Calculated properties

Q: What does AM05 give for NiScAs (space group F-43m, no. 216)?
A: The volume of the conventional unit cell is 191.5 Å³, the number of formula units Z is 4 and the volume per atom is 15.96 Å³.

Q: What does r²SCAN give for aluminium titanate (space group Pnma, no. 62)?
A: The unit-cell volume is 326.1 Å³, the number of atoms in the cell is 32 and the volume per atom is 10.19 Å³.

Task: estimate the PET-OMat-S (machine-learned potential) result for NbWGeSi3 (space group P4mm, no. 99).
Answer: unit cell volume (Z = 1) 87.80 Å³

Task: estimate the r²SCAN result for Tl2MgSiSe4 (space group I-42m, no. 121).
Answer: unit cell volume (Z = 2) 432.4 Å³

Task: estimate the GGA-PBEsol result for Zr2CN (space group P4/mmm, no. 123).
Answer: volume of the conventional unit cell (Z = 1) 49.02 Å³

Q: What does r²SCAN give for Pd3Cu7 (space group C2/m)?
A: The cell volume V (20 atoms) is 251.4 Å³.

Q: What does GGA-PBEsol give for ZrHfSbP (space group P-6m2, no. 187)?
A: The cell volume is 162.5 Å³ and the number of formula units Z is 2.

Task: estimate the r²SCAN+rVV10 result for Cs2Ce2VSe6 (space group C2/m).
Answer: volume of the conventional unit cell 725.8 Å³, number of atoms in the cell 22 and volume per atom 32.99 Å³

Task: estimate the r²SCAN result for ordered Ta2Ge0.5Si0.5 (space group P4/mcc, no. 124).
Answer: cell volume 196.5 Å³, number of atoms in the cell 12 and volume per atom 16.38 Å³

Q: What does r²SCAN give for MgSb2O6 (space group Cmmm)?
A: The unit cell volume is 408.6 Å³ and the number of formula units Z is 4.

Q: What does r²SCAN give for In2B2AlSb5 (space group C2221, no. 20)?
A: The volume of the conventional unit cell (Z = 4) is 1065 Å³.

Q: What does r²SCAN give for Ir3Ge4 (space group Pnma, no. 62)?
A: The volume of the unit cell (Z = 4) is 446.6 Å³ and the volume per atom is 15.95 Å³.

Q: What does r²SCAN give for BeFeB (space group P4/nmm, no. 129)?
A: The unit cell volume is 46.20 Å³, the number of atoms in the cell is 6 and the volume per atom is 7.700 Å³.

Q: What does Stillinger-Weber (force field) give for ordered HgSe0.2Te0.8 (space group I-4, no. 82)?
A: The unit cell volume is 650.4 Å³ and the number of atoms in the cell is 20.

Q: What does GGA-PBEsol give for SrHOCl (space group P3m1)?
A: The conventional cell volume is 72.01 Å³, the number of formula units Z is 1 and the volume per atom is 18.00 Å³.

Q: What does rev-vdW-DF2 give for silicon(IV) selenide (space group P21/c, no. 14)?
A: The cell volume V (Z = 8) is 653.1 Å³ and the volume per atom is 27.21 Å³.

Q: What does r²SCAN+D4 give for Sb2TeSe2 (space group R-3m, no. 166)?
A: The unit cell volume (hexagonal axes, 30 atoms) is 878.4 Å³.

Q: What does GGA-PBE give for AgSrOF (space group P4/nmm, no. 129)?
A: The cell volume V is 128.2 Å³ and the number of formula units Z is 2.

Q: What does PET-OMat-S (machine-learned potential) give for Zn2CdS3 (space group P31m, no. 157)?
A: The volume of the conventional unit cell (12 atoms) is 265.1 Å³.

Q: What does r²SCAN give for B2 nickel monoaluminide?
A: The unit cell volume (Z = 1) is 23.43 Å³ and the volume per atom is 11.71 Å³.

Q: What does PET-OMat-S (machine-learned potential) give for HfRuPtSi2 (space group I-4m2)?
A: The unit cell volume is 156.5 Å³ and the number of formula units Z is 2.

Task: estimate the revPBE+D3(BJ) result for β-tridymite SiO2 (space group P63/mmc).
Answer: cell volume V 206.8 Å³, number of formula units Z 4 and volume per atom 17.23 Å³

Task: estimate the r²SCAN result for Ag3Cu2 (space group P4/mmm).
Answer: conventional cell volume 149.6 Å³ and number of formula units Z 2

Q: What does r²SCAN+rVV10 give for PuBr2Cl2 (space group Cmmm, no. 65)?
A: The unit-cell volume is 313.6 Å³ and the number of formula units Z is 2.

Task: estimate the GGA-PBE result for face-centered cubic cadmium metal.
Answer: unit cell volume (4 atoms) 92.11 Å³ and volume per atom 23.03 Å³

Task: estimate the GGA-PBEsol result for Ag5Cu4 (space group Fmm2).
Answer: volume of the conventional unit cell (Z = 4) 517.4 Å³

Task: estimate the r²SCAN result for Hf6Pt2As (space group P-62m).
Answer: unit cell volume 176.1 Å³ and number of formula units Z 1

Q: What does MACE-MPA-0 (machine-learned potential) give for AuCo4Ti (space group F-43m, no. 216)?
A: The unit cell volume (Z = 4) is 304.7 Å³ and the volume per atom is 12.70 Å³.

Task: estimate the GGA-PBEsol result for HfWCN (space group P3m1).
Answer: unit-cell volume (Z = 1) 44.00 Å³

Task: estimate the r²SCAN result for AlMoO3 (space group P21/m).
Answer: unit cell volume 111.2 Å³ and number of formula units Z 2

Q: What does r²SCAN give for AgRh5Mg6 (space group Cmmm, no. 65)?
A: The cell volume V is 363.4 Å³ and the number of atoms in the cell is 24.

Task: estimate the r²SCAN+D3 result for rock-salt ytterbium(II) sulfide.
Answer: unit cell volume 168.0 Å³ and number of formula units Z 4